Q: What does optB86b-vdW give for substitutional As on the N site (AsN) (site 3 of 7) in Y₂Sc₃In₂N₇ (R3m) (1/21 substitution)?
A: The theoretical max. energy gap near E_F is 0.296 eV and the theoretical occupied-unoccupied gap is 0.296 eV.

Task: estimate the r2SCAN meta-GGA result for Ta₃WB₄ (Pm).
Answer: unscreened Drude plasma frequency ħω_p 5.24 eV, minimum Drude plasma frequency over polarization directions 4.57 eV, solar absorptance at zero transmittance 42 %, light transmittance τ_v of a 10 nm layer 24 %, width of the hyperbolic region 0.00 eV and mean imaginary dielectric constant ε₂ due to interband transitions at wavelengths of 800 to 2500 nm 34

Task: estimate the r2SCAN meta-GGA result for Ga₄NP₂As (R3m).
Answer: lowest zone-centre optic mode frequency (negative when imaginary) 60.08 cm⁻¹

Q: What does r2SCAN meta-GGA give for Mn2SnS4 (P2/m)?
A: The Mn 3d projected DOS at the Fermi level (states/eV per Mn atom) is 0.17, the Sn 5s projected DOS at the Fermi level (states/eV per Sn atom) is 0.14, the Sn 5p projected DOS at the Fermi level (states/eV per Sn atom) is 0.029 and the S 3p projected DOS at the Fermi level (states/eV per S atom) is 0.21.